r2SCAN meta-GGA gives chalcopyrite In0.5Ga0.5As a Fröhlich α for holes of 0.18 and a dimensionless Fröhlich coupling strength for conduction electrons of 0.052.